DFT results

Rb₃CrI₅Cl in Amm2, transition: Néel / PBE+U linear response / paramagnetic Curie temperature θp from linear-response theory -99 K / magnon bandwidth from linear-response theory 17 meV
KFeSe2 in C2/c, transition: Néel / r2SCAN linear response / paramagnetic Curie temperature θp from linear-response theory -1970 K / magnon bandwidth from linear-response theory 209 meV / linear-response magnon speed 90.0 km s⁻¹
Ac₂Cu₂O₅ in P4/mbm / r2SCAN linear response / paramagnetic Curie temperature θp from linear-response theory -164 K
LiNiPd₂ in Cmmm, transition: Curie / PBE linear response / paramagnetic Curie temperature θp from linear-response theory 190 K
CuMn2PN4 in I-42m, transition: Curie / PBE linear response / paramagnetic Curie temperature θp from linear-response theory -598 K
K2CoPdF6 in P-1, transition: Curie / r2SCAN linear response / paramagnetic Curie temperature θp from linear-response theory -518 K / magnon bandwidth from linear-response theory 167 meV / magnon stiffness (linear response) 1768 meV Å²
TiBrCl₂ in Cmcm / r2SCAN linear response / paramagnetic Curie temperature θp from linear-response theory -482 K
BaSrMn4P4 in P4/mmm / r2SCAN linear response / paramagnetic Curie temperature θp from linear-response theory -3233 K
KMnCrTe₂ in P4₂/mmc, transition: Néel / PBE+U linear response / paramagnetic Curie temperature θp from linear-response theory -1258 K / magnon bandwidth from linear-response theory 96 meV / linear-response magnon speed 30.7 km s⁻¹
Li₄Cr₂RuO₇ in P1, transition: Curie / r2SCAN linear response / paramagnetic Curie temperature θp from linear-response theory -288 K
MnNi₃N in Pm3̄m, transition: Curie / PBE linear response / paramagnetic Curie temperature θp from linear-response theory 166 K
Co₂H in Pnnm, transition: Curie / PBE linear response / paramagnetic Curie temperature θp from linear-response theory 1836 K / magnon bandwidth from linear-response theory 1027 meV
ScCoSn in P4₂/mmc, transition: Néel / r2SCAN linear response / paramagnetic Curie temperature θp from linear-response theory -240 K / magnon bandwidth from linear-response theory 343 meV / linear-response magnon speed 117.3 km s⁻¹
KRhF₆ in R3̄ / r2SCAN linear response / paramagnetic Curie temperature θp from linear-response theory -2 K
chalcopyrite AgFeSe₂ in I4̄2d, transition: Néel / r2SCAN linear response / paramagnetic Curie temperature θp from linear-response theory -1138 K / magnon bandwidth from linear-response theory 143 meV / linear-response magnon speed 60.3 km s⁻¹
Cs2CrI3Br in Fmm2, transition: Néel / r2SCAN linear response / paramagnetic Curie temperature θp from linear-response theory -2 K